DFT results

At the r²SCAN level, hexagonal SrTiSi3O9 (P-6c2, #188) shows a magnetic moment per formula unit of 0.00 μB.
According to r²SCAN, LiSbO3 (Pnna) has a magnetic moment per formula unit of 0.00 μB.
At the r²SCAN level, orthorhombic Cs2P3 (Fmmm, #69) shows a magnetic moment per formula unit of 0.00 μB.
At the DFT-LDA level, trigonal Co6Cu (P-3m1, #164) (remark: another spin order may be lower) shows a magnetic moment per formula unit of 9.15 μB.
According to r2SCAN+U+rVV10, rhombohedral CoAlO3 (R-3, #148) has a magnetic moment per formula unit of 0.00 μB.
At the HSE level, monoclinic Cu3POSe3 (Cm, #8) shows a magnetic moment per formula unit of 0.00 μB.
At the HSEsol level, tetragonal SrCu2O2 (I4_1/amd, #141) shows a magnetic moment per formula unit of 0.00 μB.
According to DFT-LDA, cubic CrSi (Pm-3m, #221) (remark: another spin order may be lower) has a magnetic moment per formula unit of 0.59 μB.
At the r²SCAN level, tetragonal MnRh2Ga4 (P4/mmm, #123) shows a magnetic moment per formula unit of 0.00 μB.
According to r²SCAN, rhombohedral YTiN2 (R-3m, #166) has a magnetic moment per formula unit of 0.00 μB.
According to r²SCAN, ZrAsP (C2/m) has a magnetic moment per formula unit of 0.00 μB.
At the HSEsol level, RbAu3Se2 (P63/mmc) shows a magnetic moment per formula unit of 0.00 μB.
At the r²SCAN level, cubic HfMoBe4 (F-43m, #216) shows a magnetic moment per formula unit of 1.39 μB.
According to r²SCAN, orthorhombic LiCo5 (Cmmm, #65) has a magnetic moment per formula unit of 9.28 μB.
At the r²SCAN level, cubic TlAlF6 (Fm-3m, #225) shows a magnetic moment per formula unit of 0.00 μB.
According to r2SCAN+U, Sr5Mn2O9 (C2/m) has a magnetic moment per formula unit of 0.00 μB.
At the optB88-vdW level, rhombohedral Mn2SbPSe6 (R3, #146) (remark: another spin order may be lower) shows a magnetic moment per formula unit of 8.0 μB.
At the r²SCAN level, orthorhombic FePd8Zn2 (Immm, #71) shows a magnetic moment per formula unit of 4.56 μB.
At the PW91 level, CoPt2Ni (Pmmm) shows a magnetic moment per formula unit of 3.31 μB.
According to r²SCAN, BaAg2MoS4 (I222) (remark: not the ground state) has a magnetic moment per formula unit of 2.0 μB.
According to r²SCAN, monoclinic KCr5S8 (C2/m, #12) has a magnetic moment per formula unit of 0.00 μB.
At the r²SCAN level, rhombohedral Co3Ni3In2 (R3m, #160) (remark: another spin order may be lower) shows a magnetic moment per formula unit of 6.13 μB.
At the r²SCAN level, OsTe2 (Pa-3) shows a magnetic moment per formula unit of 0.00 μB.
At the r²SCAN level, rhombohedral MoCrB4 (R-3m, #166) shows a magnetic moment per formula unit of 0.00 μB.
According to DFT-LDA, trigonal MnCuTe2 (P-3m1, #164) (remark: another spin order may be lower) has a magnetic moment per formula unit of 3.74 μB.
At the r²SCAN level, hexagonal La4AlN3 (P6_3/mmc, #194) (remark: the magnetic order is undecided) shows a magnetic moment per formula unit of 0.00 μB.
According to HSEsol, Pb7MgGa16Te16Se16 (C2) has a magnetic moment per formula unit of 0.00 μB.
According to LAK, FeTaO4 (C2/m) (remark: other calculations of this phase find no net moment) has a magnetic moment per formula unit of 5.00 μB.
According to GGA-PBEsol, tetragonal RuCoNi (I4mm, #107) (remark: doubtful; another spin order may be lower) has a magnetic moment per formula unit of 1.17 μB.
At the DFT-LDA level, Fe2Pt3Ni (C2/m) (remark: another spin order may be lower) shows a magnetic moment per formula unit of 7.7 μB.
According to r²SCAN, tetragonal YAl2 (I4_1/amd, #141) has a magnetic moment per formula unit of 0.00 μB.
According to r2SCAN+U+rVV10, tetragonal Rb2WI2Cl4 (I4/mmm, #139) has a magnetic moment per formula unit of 0.00 μB.